Simulation summary

Crystal & Space group & Method & Result \\
\hline
CrWPt6 intermetallic & P-6m2, no. 187 & HSE06 & conventional cell volume (Z = 1) 120.3 Å³ \\
Sr2CdHg intermetallic & Fm-3m, no. 225 & LDA & cell volume 462.0 Å³; number of formula units Z 4 \\